La<sub>3</sub>Mg<sub>3</sub>Au<sub>2</sub>In [P-62m]; r2SCAN; elastic constant C<sub>11</sub> 71.0 GPa; elastic constant C<sub>12</sub> 35.2 GPa; elastic constant C<sub>13</sub> 54.4 GPa; elastic constant C<sub>33</sub> 86.0 GPa; elastic constant C<sub>44</sub> 33.4 GPa
GaSiPS [P3m1]; r2SCAN+rVV10 and r2SCAN; elastic constant C<sub>11</sub> 152 GPa; elastic constant C<sub>12</sub> 33.0 GPa; elastic constant C<sub>13</sub> 11.5 GPa; elastic constant C<sub>33</sub> 28.1 GPa; elastic constant C<sub>44</sub> 8.3 GPa; elastic constant C<sub>14</sub> -4.8 GPa
C<sub>11</sub>H<sub>11</sub>ClN<sub>2</sub>O<sub>2</sub>S [P-1]; r2SCAN+rVV10; elastic constant C<sub>45</sub> 1.6 GPa; elastic constant C<sub>46</sub> -1.7 GPa; elastic constant C<sub>56</sub> 0.0 GPa
La<sub>2</sub>ScIr<sub>3</sub>Ge<sub>4</sub> [P-4m2]; r2SCAN; elastic constant C<sub>11</sub> 180 GPa; elastic constant C<sub>12</sub> 103 GPa; elastic constant C<sub>13</sub> 109 GPa; elastic constant C<sub>33</sub> 191 GPa; elastic constant C<sub>44</sub> 52.4 GPa; elastic constant C<sub>66</sub> 32.3 GPa
Ca<sub>3</sub>Mg<sub>2</sub>In<sub>9</sub> [Immm]; r2SCAN; elastic constant C<sub>11</sub> 74.7 GPa; elastic constant C<sub>12</sub> 43.2 GPa; elastic constant C<sub>13</sub> 25.7 GPa; elastic constant C<sub>22</sub> 62.8 GPa; elastic constant C<sub>23</sub> 30.3 GPa; elastic constant C<sub>33</sub> 64.3 GPa
Ba<sub>2</sub>S<sub>3</sub> [I4<sub>1</sub>md]; r2SCAN+rVV10; elastic constant C<sub>11</sub> 73.1 GPa; elastic constant C<sub>12</sub> 5.0 GPa; elastic constant C<sub>13</sub> 31.5 GPa; elastic constant C<sub>33</sub> 86.4 GPa; elastic constant C<sub>44</sub> 12.6 GPa; elastic constant C<sub>66</sub> 15.1 GPa
BaCu<sub>2</sub>RhF<sub>8</sub> [C2/m]; r2SCAN (remark: elastically unstable); elastic constant C<sub>11</sub> 64.5 GPa; elastic constant C<sub>12</sub> 30.3 GPa; elastic constant C<sub>13</sub> 32.0 GPa; elastic constant C<sub>22</sub> 43.5 GPa; elastic constant C<sub>23</sub> 22.1 GPa; elastic constant C<sub>33</sub> 84.2 GPa
YScCr<sub>2</sub>O<sub>6</sub> [R3]; r2SCAN+U and HSE06; elastic constant C<sub>15</sub> -4.4 GPa
Ti<sub>2</sub>FeRu [Fm-3m]; r2SCAN; elastic constant C<sub>11</sub> 428 GPa; elastic constant C<sub>12</sub> 111 GPa; elastic constant C<sub>44</sub> 90.6 GPa
CsBaTaS<sub>4</sub> [P2<sub>1</sub>/m]; r2SCAN+rVV10; elastic constant C<sub>11</sub> 22.5 GPa; elastic constant C<sub>12</sub> 8.4 GPa; elastic constant C<sub>13</sub> 13.4 GPa; elastic constant C<sub>22</sub> 41.7 GPa; elastic constant C<sub>23</sub> 9.4 GPa; elastic constant C<sub>33</sub> 32.8 GPa
orthorhombic europic fluoride; r2SCAN; elastic constant C<sub>11</sub> 204 GPa; elastic constant C<sub>12</sub> 90.3 GPa; elastic constant C<sub>13</sub> 106 GPa; elastic constant C<sub>22</sub> 233 GPa; elastic constant C<sub>23</sub> 62.8 GPa; elastic constant C<sub>33</sub> 157 GPa
VNi<sub>3</sub>Zn<sub>2</sub> [P4/mmm]; r2SCAN; elastic constant C<sub>11</sub> 306 GPa; elastic constant C<sub>12</sub> 91.6 GPa; elastic constant C<sub>13</sub> 161 GPa; elastic constant C<sub>33</sub> 237 GPa; elastic constant C<sub>44</sub> 123 GPa; elastic constant C<sub>66</sub> 49.4 GPa
K<sub>2</sub>Mg[B<sub>6</sub>O<sub>7</sub>(OH)<sub>6</sub>]<sub>2</sub>·4H<sub>2</sub>O [P-1]; r2SCAN; elastic constant C<sub>44</sub> 14.4 GPa; elastic constant C<sub>55</sub> 17.8 GPa; elastic constant C<sub>66</sub> 19.0 GPa; elastic constant C<sub>14</sub> -0.6 GPa; elastic constant C<sub>15</sub> -7.3 GPa; elastic constant C<sub>16</sub> 7.4 GPa
MgPdSi [P21/c]; r2SCAN; elastic constant C<sub>44</sub> 56.5 GPa; elastic constant C<sub>55</sub> 38.4 GPa; elastic constant C<sub>66</sub> 30.4 GPa; elastic constant C<sub>15</sub> 3.9 GPa; elastic constant C<sub>25</sub> 1.9 GPa; elastic constant C<sub>35</sub> 4.4 GPa
Ba<sub>2</sub>AuAs<sub>2</sub> [C2/m]; r2SCAN+rVV10; elastic constant C<sub>46</sub> 2.2 GPa
NiCO4 [P21]; r2SCAN+U; elastic constant C<sub>44</sub> 32.7 GPa; elastic constant C<sub>55</sub> 28.2 GPa; elastic constant C<sub>66</sub> 22.3 GPa; elastic constant C<sub>15</sub> 0.2 GPa; elastic constant C<sub>25</sub> 9.3 GPa; elastic constant C<sub>35</sub> -7.1 GPa